Computed values

Formula, Space group, Method, Remark, Result
Au2GeP2, Cmcm, MACE-MPA-0 (machine-learned potential), -, unit cell volume 402.5 Å³; number of atoms in the cell 20
HfSiO4, R-3m, SevenNet-l3i5+D3(BJ) (machine-learned potential), -, unit cell volume (hexagonal axes) 805.6 Å³; number of formula units Z 6; volume per atom 22.38 Å³
body-centered cubic K, -, DFT-PBEsol, doubtful, unit cell volume (2 atoms) 138.3 Å³
CuAl, P4/mmm, DFT (r2SCAN), -, unit cell volume 25.99 Å³; number of atoms in the cell 2
Sr3In3Ga8, Immm, DFT (r2SCAN), -, unit cell volume 646.5 Å³; number of atoms in the cell 28; volume per atom 23.09 Å³
Bi4Sb2Se9, Cm, GFN1-xTB (tight binding), -, unit cell volume (Z = 2) 769.7 Å³
ZrWSnS6, Cm, r²SCAN+D3(BJ), -, unit cell volume 383.0 Å³; number of formula units Z 2; volume per atom 21.28 Å³
CeSn2S4, Cmcm, DFT (r2SCAN), -, unit cell volume 684.0 Å³; number of atoms in the cell 28; volume per atom 24.43 Å³
Pt4GeSn, P-6m2, rSCAN, -, unit cell volume (6 atoms) 97.53 Å³
GeSnS2Se2, Cm, rVV10, doubtful: it relaxed to a cell whose proportions differ from the given one's by over 8%, unit cell volume (12 atoms) 284.5 Å³
GeZnO2, Pmc21, DFT-PBEsol, -, unit cell volume 121.2 Å³; number of atoms in the cell 8
MgZnO2, Pna21, r²SCAN+rVV10, -, unit cell volume 187.5 Å³; number of atoms in the cell 16